DFT results

- BaPd2Ga2Al [Cmcm]: DFT-r2SCAN resistivity × MFP, worst axis 23.4 ×10⁻¹⁶ Ω m²
- Zr$_2$Ti$_3$Bi$_2$ [No. 12]: DFT-r2SCAN resistivity × MFP, worst axis 64.3 ×10⁻¹⁶ Ω m²
- BaNiSn [No. 14]: DFT-r2SCAN resistivity × MFP, worst axis 76.1 ×10⁻¹⁶ Ω m²
- Ni7GaSb2As2 [I4/mmm]: DFT-r2SCAN resistivity × MFP, worst axis 64.8 ×10⁻¹⁶ Ω m²
- ScTi$_2$Al$_3$ [No. 74]: DFT-r2SCAN resistivity × MFP, worst axis 26.2 ×10⁻¹⁶ Ω m²
- PdSn$_4$S$_3$ [No. 6]: r2SCAN+rVV10 resistivity × MFP, worst axis 383 ×10⁻¹⁶ Ω m²
- Fe$_{15}$GaGe$_4$ [No. 123]: DFT-r2SCAN resistivity × MFP, worst axis 16.9 ×10⁻¹⁶ Ω m², current spin polarization 70 %
- V$_2$NiSi [No. 123]: DFT-r2SCAN resistivity × MFP, worst axis 24.9 ×10⁻¹⁶ Ω m²